Computed values

crystal; symmetry; case; theory; remark; result
PbSn3Se3S; Amm2; -; DFT-r2SCAN; doubtful: the cell and its end members may not have kept one structure; enthalpy of mixing ΔH_mix from the Cmmm end members PbSn₃Se₄ and PbSn₃S₄ 0.089 meV atom⁻¹
Fm-3m Ag(111) on Pmn21 Cu2HgSiSe4(010); -; -; r2SCAN+rVV10 with HSE06 band edges; this method failed a lab check: a barrier's change between two metals on one substrate; "n-type SBH -0.0684 eV; p-type SBH 1.11 eV"
Cu₂Ge₂Zr; I4/mmm; -; DFT-r2SCAN; -; "Zr-4d N(E_F) per eV per Zr atom 0.74; Cu-3d N(E_F) per eV per Cu atom 0.092; Ge-4s N(E_F) per eV per Ge atom 0.095; Ge-4p N(E_F) per eV per Ge atom 0.15"
NiAl2S4; P4122; at 600 K; DFT-r2SCAN; -; "lattice thermal conductivity (κ_l) along [100] 5.9 W/(m K); lattice thermal conductivity along the b axis 5.9 W/(m K); LTC along the c-axis 6.3 W/(m K)"